Computed values

* orthorhombic LiTaO$_{3}$ in No. 62, (011) facet, outermost layer O, subsurface half a plane of Li and TaO, from the bulk band edges: hybrid DFT (HSE06) surface ionization energy 8.76 eV
* HfTiO4 in I-4m2, (101) surface, ending in O over Ti, from the bulk band edges: DFT (r2SCAN) surface ionization energy 7.99 eV
* monoclinic SnZnO$_{2}$ in No. 6, (010) facet, 15.3 Å film: DFT (r2SCAN) surface ionization energy 4.48 eV
* orthorhombic Rb$_{2}$WS$_{4}$ in No. 62, (100) facet, outermost layer S, subsurface Rb, from the bulk band edges: r²SCAN+rVV10 surface ionization energy 5.30 eV
* NaSrBi, (10-10) film, about 7 Å thick (on the ordered crystal's own axes), with Ba for the outermost Sr: DFT (PBEsol) ionization potential 2.82 eV
* NiTa2O6 in P42/mnm, (100) surface, 4.7 Å film: r²SCAN+rVV10 surface ionization energy 7.23 eV
* Pb2Ti3O8 in C2/m, (110) surface, ending in O over O and Pb, from the bulk band edges: hybrid DFT (HSE06) surface ionization energy 5.48 eV
* Bi3SbS2Te4 in Pm, sheet, 1 layer: rVV10 (remark: doubtful) surface ionization energy 5.31 eV
* Te2SO7 in Pmn21, (010) surface, ending in half a plane of O over S, 2 O, half a plane of O and 2 Te, from the bulk band edges: hybrid DFT (HSE06) surface ionization energy 9.23 eV
* double perovskite LiLa$_{2}$ReO$_{6}$, (001) facet, outermost layer La$_{2}$O$_{2}$, subsurface 2 O, from the bulk band edges: hybrid DFT (HSE06) surface ionization energy 3.11 eV
* monoclinic SrCaMgTeO$_{6}$ in No. 7, (010) facet: DFT (r2SCAN) surface ionization energy 6.29 eV
* tetragonal Sr$_{2}$CuGaO$_{3}$S in No. 129, (100) facet, 7.7 Å film: hybrid DFT (HSE06) surface ionization energy 3.92 eV
* rhombohedral Sc$_{3}$MoO$_{6}$ in No. 148, (11$\bar{2}$0) facet, outermost layer O, subsurface Sc, from the bulk band edges: r²SCAN+U surface ionization energy 4.83 eV
* Ge in P43212, (101) surface, ending in Ge over 2 Ge, from the bulk band edges: hybrid DFT (HSE06) surface ionization energy 5.47 eV [experiment: Ge (Fd-3m): surface ionisation energy 4.9 eV (photoemission threshold)]
* NaUO2(BO3) in Pbcm, (101) surface, ending in 2 O (out of NaO3) over O (out of OB), B (out of OB), NaO (out of NaO3) and U, from the bulk band edges: hybrid DFT (HSE06) surface ionization energy 8.01 eV
* NaLi3(NH2)4 in I-4, (112) surface, ending in NaLiH over H, from the bulk band edges: DFT (r2SCAN) surface ionization energy 4.24 eV
* monoclinic Ag$_{2}$Al$_{2}$Te$_{3}$S in No. 5, (001) facet, outermost layer Te, subsurface Al, from the bulk band edges: hybrid DFT (HSE06) surface ionization energy 5.91 eV
* orthorhombic YCuO$_{3}$ in No. 57, (010) facet, 12.1 Å film: hybrid DFT (HSE06) surface ionization energy 6.38 eV
* orthorhombic Ca$_{2}$TiO$_{4}$ in No. 55, (111) facet: DFT (r2SCAN) surface ionization energy 4.79 eV
* monoclinic Mg$_{2}$Te$_{3}$O$_{8}$ in No. 15, (100) facet, outermost layer half a plane of O, subsurface half a plane of Te, half a plane of O and O, from the bulk band edges: hybrid DFT (HSE06) surface ionization energy 6.62 eV
* triclinic Ba$_{3}$Nb$_{2}$O$_{2}$(PO$_{4}$)$_{4}$ in No. 2, (001) facet, outermost layer O, subsurface BaO, from the bulk band edges: hybrid DFT (HSE06) surface ionization energy 7.40 eV
* Tb3Cu3Sb4 in I-43d, (211) surface, ending in Sb over Tb, from the bulk band edges: DFT (r2SCAN) (remark: 4f levels left out) surface ionization energy 4.20 eV
* cubic Ge$_{3}$N$_{4}$ in No. 220, (310) facet, outermost layer 2 Ge, subsurface N, from the bulk band edges: hybrid DFT (HSE06) surface ionization energy 6.71 eV
* tetragonal Si$_{2}$BAs in No. 122, (001) facet, outermost layer 2 Si, subsurface BAs, from the bulk band edges: DFT (r2SCAN) surface ionization energy 5.05 eV